Crystal & Symmetry & Case & Method & Remark & Result \\
\hline
CaNi8F24 & Pm-3 & wavelength: 555, thickness: 200 & r²SCAN & - & a* (+ red, − green) 37; b* color value (+ yellow, − blue) 2; CIELAB chroma 37; flat-surface solar absorptance 67 %; visible light transmission (VLT) at 200 nm film thickness 17 %; bandwidth of hyperbolic dispersion 0.00 eV \\
cubic Eu2 H6 Ir1 & Fm-3m, no. 225 & - & r²SCAN & - & ΔHf -0.66 eV/atom \\
monoclinic Ge4 Hf2 Nb3 & P21/c, no. 14 & - & r²SCAN & - & intraband plasma frequency 3.17 eV; Fermi velocity vF (rms) 4.47 ×10⁵ m/s; figure of merit ρ0λ 22.8 ×10⁻¹⁶ Ω m²; lowest plasma frequency ωp 2.97 eV; ħω_p (max) 3.45 eV; figure of merit ρλ along the optimal transport axis 20.0 ×10⁻¹⁶ Ω m² \\
orthorhombic Ba3 In1 Pd3 & Cmcm, no. 63 & (100)-oriented surface, Ba3 In1 Pd3 termination above Ba3 In1 Pd3 & r²SCAN & - & directionally averaged tensile surface stress 0.8 N/m \\
rhombohedral Cs4 Nd1 Pm3 Se8 & R-3m, no. 166 & - & r2SCAN+rVV10 & - & formation energy relative to the convex hull 1 meV/atom; mass density 5.35 g/cm³ \\
orthorhombic La3 P4 Y1 & Cmmm, no. 65 & - & r2SCAN+rVV10 & - & real permittivity ε′ at 633 nm 8.1; imaginary part of the dielectric function at 633 nm 8.6 \\
tetragonal Mn2 Ta3 V1 & P4/mmm, no. 123 & - & r²SCAN & - & density of states at the Fermi level 0.52 per eV per atom \\
Ti3SiC2(0001)/InP(110) interface, fit 3 & - & - & r2SCAN+rVV10 with HSE06 band edges & this method failed a lab check: a barrier's change between two metals on one substrate & φBn 0.146 eV; φBp 1.24 eV \\